Simulation summary

r²SCAN run on hexagonal ordered Ba0.5Sr0.5In3 (space group P-6m2, no. 187) finished: CIELAB lightness L* = 83, a* = -1, CIE b* = 4, C* value in CIELAB color space = 4
r²SCAN run on monoclinic SnMg4S6 (space group Cc, no. 9), Sn-119 Mossbauer data finished: chemical isomer shift of tin relative to SnO2 or CaSnO3 = 1.29 mm/s, Mössbauer quadrupole splitting of tin = 0.74 mm/s, EFG Vzz (Sn) = -8.29 ×10²¹ V/m², (Vxx − Vyy)/Vzz at the Sn site = 0.72
r²SCAN+rVV10 run on orthorhombic C5H2S4 (space group P212121, no. 19) finished: energy separation between the two highest valence bands = 0.00 eV
HSE06 run on orthorhombic zinc chromate (ZnCrO4) (space group Cmcm, no. 63) finished: calculated direct band gap = 3.38 eV
r²SCAN run on tetragonal TiLaN2 (space group P4/nmm, no. 129) finished: ΔHf = -1.7 eV per atom
r²SCAN+D3 run on Nb2C (space group Pnma) finished: ΔHf = -0.6 eV per atom [measured: Nb2C (phase not stated): formation enthalpy = -186.3 kJ/mol (298 K)]
r²SCAN run on monoclinic AgMg5 (space group Cm, no. 8) finished: unscreened intraband plasma energy = 6.72 eV, minimum principal-axis bare plasma energy ħω_p,min = 6.33 eV, lowest bulk plasmon energy = 10.59 eV, −ε1/ε2 at 633 nm = 2.2, opaque-surface solar absorptance α_sol = 15 %, luminous transmittance of a 10 nm thick film = 20 %
r²SCAN run on B2 BePd, (100)-oriented surface finished: work function = 4.4 eV
r²SCAN run on trigonal Ga3Zn9Cr2 (space group P-3m1, no. 164) finished: average atomic basin volume of chromium from Bader analysis = 12.2 Å^3, average atomic basin volume of zinc from Bader analysis = 15.5 Å^3, average atomic basin volume of gallium from Bader analysis = 17.0 Å^3
r²SCAN run on Mg2InRuO6 (space group R3), bands: r2scan finished: frontier d-band width W = 0.85 eV, dominant hopping parameter t for the frontier d bands = 0.107 eV, spread of the on-site energies of the frontier d orbitals = 0.08 eV
r²SCAN run on monoclinic Al6GaTi2 (space group C2/m, no. 12) finished: occupation n_3p per Al atom = 2.2, centre of gravity of the occupied Al 3p states with respect to the Fermi energy = -3.93 eV
r²SCAN run on orthorhombic CrIn2TeO8 (space group Cmmm, no. 65) finished: electron effective mass mn* (density of states) = 14 m_0, electron effective density of states (Nc) at 300 K = 1.3e+21 per cm³, E(next same-spin CB) − E(lowest CB) = 0.91 eV, hole effective mass mh* = 6.9 m_0, density of states effective mass of holes = 6.2 m_0, effective density of states for holes at T = 300 K = 3.8e+20 per cm³